Computed values

compound, space group, method, effective mass of holes mh along the highest-mass direction [m₀], hole DOS mass mdh [m₀], VB effective density of states at room temperature [cm^-3], lab value
Bi2Te3, No. 160, HSE06 + SOC, 1.1, 1.6, 5.2e+19, Bi2Te3 (R-3m): hole mass 0.21 m_e (300 K)